r²SCAN + spin-orbit coupling predicts that Fr2LiYI6 [Fm-3m, no. 225] has a spin splitting ΔE_VB of 0.00 meV, a valence-band spin-splitting strength α_v of 0.00 eV Å, a spin-orbit split-off energy of the conduction band of 0.058 eV, a SOC-induced conduction-band spin splitting of 0.00 meV and a CB spin-splitting coefficient α of 0.00 eV Å.